First-principles data

r2SCAN+U+rVV10 gives BaCl<sub>5</sub>KMn (space group C2/c) an effective density of valence states at 300 K of 1.5e+20 per cm³, a distance to the next valence band of its spin of 0.00 eV and a distance to the valence top of the other spin of 0.47 eV.
r2SCAN+U gives AgBa<sub>2</sub>F<sub>12</sub>Ni<sub>3</sub> (space group C2/m) an effective density of valence states at 300 K of 2.2e+20 per cm³, a distance to the next valence band of its spin of 0.00 eV and a distance to the valence top of the other spin of 0.06 eV.
r²SCAN predicts that C<sub>2</sub>CaCuO<sub>6</sub> (space group P-1) has an effective density of valence states at 300 K of 1.1e+20 per cm³, a distance to the next valence band of its spin of 0.71 eV and a distance to the valence top of the other spin of 0.17 eV.
r²SCAN predicts that Ag2Cr3NbS8 (space group C2) has an effective density of valence states at 300 K of 6.3e+18 per cm³, a distance to the next valence band of its spin of 0.24 eV and a distance to the valence top of the other spin of 0.11 eV.
r²SCAN predicts that N<sub>6</sub>Np<sub>3</sub>P (space group Cmc2<sub>1</sub>) has an effective density of valence states at 300 K of 1.9e+20 per cm³, a distance to the next valence band of its spin of 0.03 eV and a distance to the valence top of the other spin of 1.05 eV.
r2SCAN+U predicts that F<sub>8</sub>Ra<sub>2</sub>U (space group C2/m) has an effective density of valence states at 300 K of 1.1e+21 per cm³, a distance to the next valence band of its spin of 0.13 eV and a distance to the valence top of the other spin of 2.50 eV.
r2SCAN+U+rVV10 predicts that ZnMn3O7·3H2O (space group R-3) has an effective density of valence states at 300 K of 6.7e+20 per cm³, a distance to the next valence band of its spin of 0.00 eV and a distance to the valence top of the other spin of 0.42 eV.
r2SCAN+U predicts that O<sub>11</sub>P<sub>3</sub>V<sub>2</sub> (space group P-1) has an effective density of valence states at 300 K of 7.9e+20 per cm³, a distance to the next valence band of its spin of 0.08 eV and a distance to the valence top of the other spin of 1.82 eV.